Simulation summary

Task: estimate the r²SCAN+U result for CrZrF6 (I4/mmm).
Answer: electric field gradient V_zz at Cr -8.83 ×10²¹ V/m², η_Q(Cr) 0.00, absolute value of eQV_zz/h at the chromium nucleus 32.0 MHz, Cr NQR frequency ν_NQR (highest line) 16.0 MHz, electric field gradient V_zz at Zr -7.25 ×10²¹ V/m² and η_Q(Zr) 0.00

Q: What does r²SCAN+rVV10 give for C₉H₇I₂Mo (P-1, triclinic)?
A: The electric field gradient V_zz at Mo is 9.81 ×10²¹ V/m², the η_Q(Mo) is 0.62, the absolute value of eQV_zz/h at the molybdenum nucleus is 5.22 MHz and the Mo NQR frequency ν_NQR (highest line) is 1.47 MHz.

Q: What does r²SCAN+rVV10 give for CH3KN2O (Pbca)?
A: The electric field gradient V_zz at O is 12.4 ×10²¹ V/m², the η_Q(O) is 0.89, the absolute value of eQV_zz/h at the oxygen nucleus is 7.67 MHz and the O NQR frequency ν_NQR (highest line) is 2.06 MHz.

Task: estimate the r2SCAN meta-GGA result for the Ca-Pd-Pt compound Ca₅Pd₂Pt (I4/mcm, tetragonal).
Answer: electric field gradient V_zz at Pd -7.84 ×10²¹ V/m², η_Q(Pd) 0.25, absolute value of eQV_zz/h at the palladium nucleus 125 MHz and Pd NQR frequency ν_NQR (highest line) 37.1 MHz

Q: What does r²SCAN+rVV10 give for the thallium silver zirconium selenide TlAgZrSe₃ (P2₁/m, monoclinic)?
A: The electric field gradient V_zz at Tl is 4.71 ×10²¹ V/m², the η_Q(Tl) is 0.93, the electric field gradient V_zz at Ag is -1.30 ×10²¹ V/m², the η_Q(Ag) is 0.65, the electric field gradient V_zz at Zr is -3.96 ×10²¹ V/m² and the η_Q(Zr) is 0.60.

Q: What does r2SCAN meta-GGA give for Cs2TlTiOF5 (I4mm)?
A: The electric field gradient V_zz at Cs is 2.97 ×10²¹ V/m², the η_Q(Cs) is 0.01, the absolute value of eQV_zz/h at the cesium nucleus is 0.246 MHz, the Cs NQR frequency ν_NQR (highest line) is 0.053 MHz, the electric field gradient V_zz at Tl is -10.1 ×10²¹ V/m² and the η_Q(Tl) is 0.00.

Task: estimate the r2SCAN meta-GGA result for Sr4Mg (I4/m).
Answer: electric field gradient V_zz at Sr -1.42 ×10²¹ V/m², η_Q(Sr) 0.78, absolute value of eQV_zz/h at the strontium nucleus 10.5 MHz, Sr NQR frequency ν_NQR (highest line) 1.66 MHz, electric field gradient V_zz at Mg -0.14 ×10²¹ V/m² and η_Q(Mg) 0.00

Task: estimate the r²SCAN+U result for Mn2CrF6 (P42/mnm).
Answer: electric field gradient V_zz at Mn 3.68 ×10²¹ V/m², η_Q(Mn) 0.80, absolute value of eQV_zz/h at the manganese nucleus 29.4 MHz, Mn NQR frequency ν_NQR (highest line) 8.02 MHz, electric field gradient V_zz at Cr 10.7 ×10²¹ V/m² and η_Q(Cr) 0.17

Q: What does r2SCAN meta-GGA give for LaCoN3 (P-1)?
A: The electric field gradient V_zz at La is 11.3 ×10²¹ V/m², the η_Q(La) is 0.42, the absolute value of eQV_zz/h at the lanthanum nucleus is 56.3 MHz, the La NQR frequency ν_NQR (highest line) is 11.8 MHz, the electric field gradient V_zz at Co is 3.75 ×10²¹ V/m² and the η_Q(Co) is 0.68.

Q: What does r²SCAN+U give for the titanium vanadium molybdenum oxide TiVMo₂O₆ (R3, rhombohedral)?
A: The electric field gradient V_zz at Ti is 0.96 ×10²¹ V/m², the η_Q(Ti) is 0.00, the absolute value of eQV_zz/h at the titanium nucleus is 5.72 MHz, the Ti NQR frequency ν_NQR (highest line) is 1.23 MHz, the electric field gradient V_zz at V is 0.33 ×10²¹ V/m² and the η_Q(V) is 0.00.

Q: What does r²SCAN+rVV10 give for TiTe₂ (titanium ditelluride) (P6₃mc, hexagonal)?
A: The electric field gradient V_zz at Ti is -2.95 ×10²¹ V/m², the η_Q(Ti) is 0.00, the absolute value of eQV_zz/h at the titanium nucleus is 17.6 MHz and the Ti NQR frequency ν_NQR (highest line) is 3.78 MHz.

Task: estimate the r2SCAN meta-GGA result for the Cr-Rh-Zn compound CrRh₃Zn₂ (Cmmm, orthorhombic).
Answer: electric field gradient V_zz at Cr 0.49 ×10²¹ V/m², η_Q(Cr) 0.03, absolute value of eQV_zz/h at the chromium nucleus 1.76 MHz and Cr NQR frequency ν_NQR (highest line) 0.881 MHz

Q: What does r2SCAN meta-GGA give for the calcium nickel gallium silicide Ca₃NiGa₃Si₂ (P-62m, hexagonal)?
A: The electric field gradient V_zz at Ca is -1.06 ×10²¹ V/m², the η_Q(Ca) is 0.41, the absolute value of eQV_zz/h at the calcium nucleus is 1.04 MHz, the Ca NQR frequency ν_NQR (highest line) is 0.220 MHz, the electric field gradient V_zz at Ni is 3.91 ×10²¹ V/m² and the η_Q(Ni) is 0.00.

Q: What does r²SCAN+U give for SrMn4O8 (C2/m)?
A: The electric field gradient V_zz at Sr is -13.8 ×10²¹ V/m², the η_Q(Sr) is 0.18, the absolute value of eQV_zz/h at the strontium nucleus is 102 MHz and the Sr NQR frequency ν_NQR (highest line) is 16.9 MHz.

Task: estimate the r²SCAN+rVV10 result for ordered Mg₀.₂Hg₀.₄Cd₀.₄Se (I-4m2, tetragonal).
Answer: electric field gradient V_zz at Mg 0.42 ×10²¹ V/m², η_Q(Mg) 0.00, absolute value of eQV_zz/h at the magnesium nucleus 2.03 MHz, Mg NQR frequency ν_NQR (highest line) 0.609 MHz and electric field gradient V_zz at Cd -0.131 ×10²¹ V/m²

Q: What does r²SCAN+U give for the barium chromium titanium oxide Ba₂Cr₂Ti₄O₁₃ (C2/m, monoclinic)?
A: The electric field gradient V_zz at Ba is 12.6 ×10²¹ V/m², the η_Q(Ba) is 0.58, the absolute value of eQV_zz/h at the barium nucleus is 72.0 MHz, the Ba NQR frequency ν_NQR (highest line) is 38.0 MHz, the electric field gradient V_zz at Cr is -0.83 ×10²¹ V/m² and the η_Q(Cr) is 0.59.

Q: What does r2SCAN meta-GGA give for the Y-Cu-Zn compound Y₂Cu₄Zn₅ (Immm, orthorhombic)?
A: The electric field gradient V_zz at Y is 5.61 ×10²¹ V/m², the η_Q(Y) is 0.18, the electric field gradient V_zz at Cu is -2.15 ×10²¹ V/m², the η_Q(Cu) is 0.26, the absolute value of eQV_zz/h at the copper nucleus is 11.4 MHz and the Cu NQR frequency ν_NQR (highest line) is 5.78 MHz.

Task: estimate the r2SCAN meta-GGA result for the V-Cr-Fe compound V₂CrFe (P4/mmm, tetragonal).
Answer: electric field gradient V_zz at V 0.67 ×10²¹ V/m², η_Q(V) 0.43, absolute value of eQV_zz/h at the vanadium nucleus 0.842 MHz, V NQR frequency ν_NQR (highest line) 0.177 MHz, electric field gradient V_zz at Cr -2.61 ×10²¹ V/m² and η_Q(Cr) 0.00

Task: estimate the r²SCAN+rVV10 result for NiVTe2 (Pmna).
Answer: electric field gradient V_zz at Ni -0.61 ×10²¹ V/m², η_Q(Ni) 0.55, absolute value of eQV_zz/h at the nickel nucleus 2.38 MHz, Ni NQR frequency ν_NQR (highest line) 1.25 MHz, electric field gradient V_zz at V -2.36 ×10²¹ V/m² and η_Q(V) 0.35

Task: estimate the r²SCAN+U result for CaLaCrVO₆ (Pc, monoclinic).
Answer: electric field gradient V_zz at Ca -2.14 ×10²¹ V/m², η_Q(Ca) 0.33, absolute value of eQV_zz/h at the calcium nucleus 2.11 MHz, Ca NQR frequency ν_NQR (highest line) 0.447 MHz, electric field gradient V_zz at La -10.1 ×10²¹ V/m² and η_Q(La) 0.40

Q: What does r2SCAN meta-GGA give for Ta₂Cr₄C₃As₃ (C2/c, monoclinic)?
A: The electric field gradient V_zz at Ta is -2.99 ×10²¹ V/m², the η_Q(Ta) is 0.29, the absolute value of eQV_zz/h at the tantalum nucleus is 229 MHz and the Ta NQR frequency ν_NQR (highest line) is 48.7 MHz.

Task: estimate the r2SCAN meta-GGA result for Ba2Pt2Au (C2/c).
Answer: electric field gradient V_zz at Ba 9.96 ×10²¹ V/m², η_Q(Ba) 0.55, absolute value of eQV_zz/h at the barium nucleus 56.8 MHz and Ba NQR frequency ν_NQR (highest line) 29.8 MHz

Task: estimate the r2SCAN meta-GGA result for Yb₃SiO (Pnma, orthorhombic).
Answer: electric field gradient V_zz at Si 1.81 ×10²¹ V/m², η_Q(Si) 0.66, electric field gradient V_zz at O 0.26 ×10²¹ V/m², η_Q(O) 0.28, absolute value of eQV_zz/h at the oxygen nucleus 0.162 MHz and O NQR frequency ν_NQR (highest line) 0.048 MHz

Q: What does r2SCAN meta-GGA give for the La-Mg-Fe-Al compound LaMgFeAl₂ (P4/mmm, tetragonal)?
A: The electric field gradient V_zz at La is -0.02 ×10²¹ V/m², the electric field gradient V_zz at Mg is -2.66 ×10²¹ V/m², the η_Q(Mg) is 0.00, the absolute value of eQV_zz/h at the magnesium nucleus is 12.8 MHz, the Mg NQR frequency ν_NQR (highest line) is 3.84 MHz and the electric field gradient V_zz at Fe is 0.30 ×10²¹ V/m².

Task: estimate the r²SCAN+rVV10 result for the lithium barium cadmium arsenide Li₂Ba₃Cd₂As₄ (P-3m1, trigonal).
Answer: electric field gradient V_zz at Li 0.35 ×10²¹ V/m², η_Q(Li) 0.00, absolute value of eQV_zz/h at the lithium nucleus 0.341 MHz, Li NQR frequency ν_NQR (highest line) 0.170 MHz, electric field gradient V_zz at Cd 1.20 ×10²¹ V/m² and η_Q(Cd) 0.00

Task: estimate the r2SCAN meta-GGA result for the Sc-Ir-Ga compound Sc₅IrGa₂ (I4/mcm, tetragonal).
Answer: electric field gradient V_zz at Ga -3.70 ×10²¹ V/m², η_Q(Ga) 0.25, absolute value of eQV_zz/h at the gallium nucleus 15.3 MHz and Ga NQR frequency ν_NQR (highest line) 7.73 MHz

Q: What does r2SCAN meta-GGA give for Ni₃CoSe₂S₂ (Cmm2, orthorhombic)?
A: The electric field gradient V_zz at S is 1.88 ×10²¹ V/m², the η_Q(S) is 0.10, the absolute value of eQV_zz/h at the sulfur nucleus is 3.15 MHz and the S NQR frequency ν_NQR (highest line) is 1.58 MHz.

Q: What does r²SCAN+rVV10 give for Bi3O2Se3 (I4/mmm)?
A: The electric field gradient V_zz at O is -1.39 ×10²¹ V/m², the η_Q(O) is 0.63, the absolute value of eQV_zz/h at the oxygen nucleus is 0.858 MHz and the O NQR frequency ν_NQR (highest line) is 0.241 MHz.

Q: What does r2SCAN meta-GGA give for SrCaSbF₂ (I4mm, tetragonal)?
A: The electric field gradient V_zz at Sr is -2.23 ×10²¹ V/m², the η_Q(Sr) is 0.00, the absolute value of eQV_zz/h at the strontium nucleus is 16.4 MHz, the Sr NQR frequency ν_NQR (highest line) is 2.74 MHz, the electric field gradient V_zz at Ca is 0.54 ×10²¹ V/m² and the η_Q(Ca) is 0.00.

Q: What does r²SCAN+U give for the copper magnesium gold oxide CuMgAuO₄ (Imma, orthorhombic)?
A: The electric field gradient V_zz at Cu is -15.3 ×10²¹ V/m², the η_Q(Cu) is 0.19, the absolute value of eQV_zz/h at the copper nucleus is 81.2 MHz, the Cu NQR frequency ν_NQR (highest line) is 40.8 MHz, the electric field gradient V_zz at Mg is -0.36 ×10²¹ V/m² and the η_Q(Mg) is 0.70.

Q: What does r2SCAN meta-GGA give for the Co-Ni-Ir compound CoNi₂Ir (Pmm2, orthorhombic)?
A: The electric field gradient V_zz at Co is 1.40 ×10²¹ V/m², the absolute value of eQV_zz/h at the cobalt nucleus is 14.2 MHz and the Co NQR frequency ν_NQR (highest line) is 2.96 MHz.

Q: What does r2SCAN meta-GGA give for the titanium tungsten aluminum carbide TiW₂AlC₂ (P6₃/mmc, hexagonal)?
A: The electric field gradient V_zz at Al is -4.04 ×10²¹ V/m², the η_Q(Al) is 0.00, the absolute value of eQV_zz/h at the aluminum nucleus is 14.3 MHz, the Al NQR frequency ν_NQR (highest line) is 4.30 MHz, the electric field gradient V_zz at C is -0.35 ×10²¹ V/m² and the η_Q(C) is 0.00.